## olivine-type AsLiMnO4
r2SCAN+U results
site magnetic moment (max.): 4.24 μ_B
μ0M: 0.00 T
energy change from FM to the most stable non-FM ordering: -14 meV per magnetic atom